[r²SCAN] Cr2MnAl [P4mm]: distance to the convex hull = 72 meV/atom, crystal binding energy relative to isolated atoms = 3.54 eV atom⁻¹, DOS(EF) = 0.58 per eV per atom, bare electronic specific heat coefficient γ = 5.52 mJ/(mol K²), density = 5.78 g/cm3
[PET-MAD, harmonic, at constant volume, on a structure that the potential relaxed and DFT didn't] Nb1 Pt3 Si1 [P4/nmm, No. 129]: MLIP harmonic CV(298 K) = 116.5 J/(mol K)
[r²SCAN] Sc4AsTe2Se [P2/m]: distance to the convex hull = 40 meV/atom, crystal binding energy relative to isolated atoms = 4.80 eV atom⁻¹, DOS(EF) = 0.49 per eV per atom, bare electronic specific heat coefficient γ = 9.20 mJ/(mol K²), density = 5.34 g/cm3, formation energy with SOC = -1.534 eV atom⁻¹
[PBEsol] CsCl-type YAl: average linear CTE at 300 K = 12.51 ppm/°C, Gruneisen gamma at 300 K = 1.471, CP(T = 300 K) = 47.94 J/(mol K), entropy at 298.15 K = 64.90 J/(mol K)
[PET-OMAD-S (machine-learned potential)] Lu1 O8 Sc1 Ta2 [P2, No. 3]: average linear CTE at 300 K = 7.138 ppm/°C, Gruneisen gamma at 300 K = 1.060, CP(T = 300 K) = 234.0 J/(mol K), entropy at 298.15 K = 248.4 J/(mol K)
[r2SCAN+rVV10] amorphous Si19.1Ca10.6P4B2.9O63.3 (remark: a learned potential made the glass): vibrational entropy at 300 K = 1.91 k_B per atom, zero point energy EZP = 96.6 meV/atom
[r2SCAN+rVV10] CaLa4As5 [Immm]: distance to the convex hull = 66 meV/atom, crystal binding energy relative to isolated atoms = 5.10 eV atom⁻¹, DOS(EF) = 0.60 per eV per atom, bare electronic specific heat coefficient γ = 14.2 mJ/(mol K²), density = 5.55 g/cm3
[r2SCAN+U] Sr6Ni5O15 [R32]: isochoric heat capacity CV at T = 50 K = 88 J/(mol K), isochoric heat capacity CV at T = 100 K = 224 J/(mol K), isochoric heat capacity CV at T = 200 K = 408 J/(mol K), isochoric heat capacity CV at T = 298 K = 507 J/(mol K), isochoric heat capacity CV at T = 600 K = 606 J/(mol K), isochoric heat capacity CV at T = 1000 K = 632 J/(mol K)
[a learned potential, harmonic, at constant volume, without any electrons' part, on a structure that the potential relaxed and DFT didn't] InSb2S4Cl [C2/m], element: Cl: MLIP harmonic CV(298 K) = 185.6 J/(mol K)
[r2SCAN+rVV10] As1 Sb2 Y3 [P-3m1, No. 164]: distance to the convex hull = 19 meV/atom, crystal binding energy relative to isolated atoms = 5.14 eV atom⁻¹, DOS(EF) = 0.11 per eV per atom, bare electronic specific heat coefficient γ = 1.62 mJ/(mol K²), density = 5.84 g/cm3, formation energy with SOC = -1.530 eV atom⁻¹
[r²SCAN] Ag3In with Cu on 2 of 15 Ag sites: volume change on formation from the elements = -6.16 %, formation energy (E_form) = -0.0183 eV/atom, formation energy relative to competing phases = 0.027 eV/atom
[r²SCAN] β-FeB [Pnma]: distance to the convex hull = 20 meV/atom, DOS(EF) = 0.42 per eV per atom, bare electronic specific heat coefficient γ = 1.98 mJ/(mol K²), density = 6.81 g/cm3; vs lab value: Sommerfeld coefficient = 10.33 mJ/(mol K²), density = 6.75 g/cm³
[PBEsol+DMFT] gamma′-TaCo3: coefficient of the T-linear term in the electronic heat capacity = 11.252 mJ/(mol K²)
[r²SCAN] Al1 Cu4 Sc1 Ti1 Zn1 [P4/mmm, No. 123]: distance to the convex hull = 2 meV/atom, crystal binding energy relative to isolated atoms = 3.99 eV atom⁻¹, DOS(EF) = 0.35 per eV per atom, bare electronic specific heat coefficient γ = 6.56 mJ/(mol K²), density = 6.59 g/cm3
[r²SCAN] PdPtCuZn [F-43m]: distance to the convex hull = 0.0 meV/atom, crystal binding energy relative to isolated atoms = 4.22 eV atom⁻¹, DOS(EF) = 0.17 per eV per atom, bare electronic specific heat coefficient γ = 1.56 mJ/(mol K²), density = 13.14 g/cm3, formation energy with SOC = -0.415 eV atom⁻¹
[PBEsol+DMFT] Y4CoCuS2 [Amm2], +3% biaxial strain in the (001) plane: coefficient of the T-linear term in the electronic heat capacity = 14.344 mJ/(mol K²)
[r2SCAN+rVV10] Cl5 O4 Re2 [P1, No. 1]: S_vib(50 K) = 73 J/(mol K), S_vib(100 K) = 151 J/(mol K), S_vib(200 K) = 270 J/(mol K), S_vib(298 K) = 355 J/(mol K), S_vib(600 K) = 525 J/(mol K), S_vib(1000 K) = 658 J/(mol K)
[r²SCAN] Ca6 Cu1 Pd5 [Immm, No. 71]: distance to the convex hull = 48 meV/atom, crystal binding energy relative to isolated atoms = 3.64 eV atom⁻¹, DOS(EF) = 0.26 per eV per atom, bare electronic specific heat coefficient γ = 7.4 mJ/(mol K²), density = 5.36 g/cm3
[PBEsol+DMFT] Mo2 Si1 [P-31m, No. 162], +0.75% (0001) biaxial strain: coefficient of the T-linear term in the electronic heat capacity = 3.012 mJ/(mol K²)
[r²SCAN] Gd1 Ge2 Tc4 [Cmmm, No. 65]: distance to the convex hull = 0.0 meV/atom, crystal binding energy relative to isolated atoms = 5.69 eV atom⁻¹, DOS(EF) = 0.66 per eV per atom, bare electronic specific heat coefficient γ = 10.85 mJ/(mol K²), density = 9.59 g/cm3
[PBEsol+DMFT] O1 Ti3 [R32, No. 155], in the Zr3O lattice: coefficient of the T-linear term in the electronic heat capacity = 16.348 mJ/(mol K²)
[r²SCAN] Ba5 Si3 [P4/ncc, No. 130]: distance to the convex hull = 13 meV/atom, crystal binding energy relative to isolated atoms = 3.48 eV atom⁻¹, DOS(EF) = 0.36 per eV per atom, bare electronic specific heat coefficient γ = 6.80 mJ/(mol K²), density = 4.27 g/cm3
[r²SCAN] C2 O1 Zr3 [C2/m, No. 12]: distance to the convex hull = 0.0 meV/atom, crystal binding energy relative to isolated atoms = 7.55 eV atom⁻¹, DOS(EF) = 0.26 per eV per atom, bare electronic specific heat coefficient γ = 3.72 mJ/(mol K²), density = 6.79 g/cm3
[PBEsol] chalcopyrite MgSiAs2 [I-42d]: average linear CTE at 300 K = 2.856 ppm/°C, Gruneisen gamma at 300 K = 0.334, CP(T = 300 K) = 89.12 J/(mol K), entropy at 298.15 K = 118.96 J/(mol K)